Calculated properties

Compound & Symmetry & Method & Magnetic moment per formula unit [μB] \\
\hline
Sb(AsF6)F2 & P1 & r2SCAN+D3 & 0.00 \\